PBEsol predicts that TlGeTe3 (P21/m, no. 11) has a ⟨d⟩ from the Tl site to its 4 NNs of 2.995 Å.